## Y4Ag in I4/m, tetragonal
DFT (r2SCAN) results
E above hull: 46 meV atom⁻¹
crystal binding energy relative to isolated atoms: 3.96 eV/atom
N(EF): 0.97 per eV per atom
unrenormalized Sommerfeld coefficient γ0: 11.40 mJ/(mol K²)
density: 5.18 g/cm³

## Ca2Ni15Zn2 in R-3m, rhombohedral
DFT (r2SCAN) results
E above hull: 18 meV atom⁻¹
crystal binding energy relative to isolated atoms: 4.13 eV/atom
N(EF): 0.99 per eV per atom
unrenormalized Sommerfeld coefficient γ0: 44.5 mJ/(mol K²)
density: 7.59 g/cm³